{"formula": "TiBeRb₂O₄", "sg": "F4̄3m, #216", "xc": "hybrid DFT (HSE06)", "theoretical band-gap energy [eV]": 5.33}
{"formula": "wurtzite zinc monosulfide", "sg": "P6₃mc, #186", "measured": "band gap = 3.89 eV (2H)", "xc": "HSE06@PBE", "theoretical band-gap energy [eV]": 3.47}
{"formula": "OsCrSr₂O₆", "sg": "Fm3̄m, #225", "xc": "r2SCAN+U", "theoretical band-gap energy [eV]": 0.99}
{"formula": "TcNb₃Cs₂O₁₂", "sg": "Pmn2₁, #31", "xc": "DD-r2SCANH with spin-orbit coupling", "theoretical band-gap energy [eV]": 3.69}
{"formula": "Sr2CaBN3", "sg": "P4/mmm", "xc": "hybrid DFT (HSE06)", "theoretical band-gap energy [eV]": 1.70}
{"formula": "Cd₂LiP₂", "sg": "I4/mmm, #139", "xc": "DFT (PBE)", "theoretical band-gap energy [eV]": 0.00}
{"formula": "Ag2PtCl6", "sg": "Fm-3m", "xc": "DFT (PBEsol)", "theoretical band-gap energy [eV]": 1.26}
{"formula": "platinum(IV) selenide", "case": "two-dimensional structure, double layer, interlayer rotation 180°, Se over a subsurface Se site", "xc": "HSEsol", "theoretical band-gap energy [eV]": 0.93}
{"formula": "strontium hydride iodide", "sg": "P4/nmm, #129", "xc": "hybrid DFT (HSE06)", "theoretical band-gap energy [eV]": 4.32}
{"formula": "zinc monoselenide", "case": "ε_biax = -2.4% in the (001) plane", "measured": "unstrained ZnSe (cubic, F-43m): band gap = 2.67 eV (300 K)", "xc": "GW (G₀W₀@PBE)", "theoretical band-gap energy [eV]": 2.40}
{"formula": "AcSCl", "sg": "Pnma, #62", "xc": "DD-r2SCANH with spin-orbit coupling", "theoretical band-gap energy [eV]": 4.90}
{"formula": "BaSc2TiO6", "sg": "R32", "xc": "hybrid DFT (HSE06)", "theoretical band-gap energy [eV]": 3.31}
{"formula": "ZnNa₂S₂", "sg": "Ibam, #72", "xc": "r2SCAN+rVV10", "theoretical band-gap energy [eV]": 3.13}
{"formula": "ordered Rb₀.₈K₁.₂TlCl₃", "sg": "P4/mmm, #123", "xc": "hybrid DFT (HSE06)", "theoretical band-gap energy [eV]": 4.67}
{"formula": "SnGe4SSe4", "sg": "C2/m", "xc": "r2SCANh", "remark": "doubtful: the step to a band edge, which was taken from another method's bands, may not hold here", "theoretical band-gap energy [eV]": 0.00}
{"formula": "PbSb2Te4", "sg": "R-3m", "xc": "hybrid DFT (HSE06)", "theoretical band-gap energy [eV]": 0.61}
{"formula": "InScS3", "case": "sheet", "xc": "HSEsol", "theoretical band-gap energy [eV]": 2.93}
{"formula": "Bi₂TlNaS₄", "sg": "C2/m, #12", "xc": "r2SCAN+rVV10", "theoretical band-gap energy [eV]": 0.78}
{"formula": "MgAgAs-type SnAuSc", "xc": "hybrid DFT (HSE06)", "theoretical band-gap energy [eV]": 0.32}
{"formula": "lithium monouranate", "sg": "C2/m, #12", "xc": "hybrid DFT (HSE06)", "theoretical band-gap energy [eV]": 3.95}
{"formula": "La₂Ca₂O₃Te₂", "sg": "I4/mmm, #139", "xc": "hybrid DFT (HSE06)", "theoretical band-gap energy [eV]": 2.88}
{"formula": "RbSnBi", "sg": "P63mc", "xc": "hybrid DFT (HSE06)", "theoretical band-gap energy [eV]": 0.19}
{"formula": "RhPtTi2", "sg": "P4/mmm", "case": "on the lattice of RhPtAl2", "xc": "DFT (r2SCAN)", "theoretical band-gap energy [eV]": 0.00}
{"formula": "ordered W₀.₅Mo₀.₅O₃", "sg": "Pmn2₁, #31", "case": "two-dimensional structure, 2-layer", "xc": "DFT (LDA)", "theoretical band-gap energy [eV]": 1.14}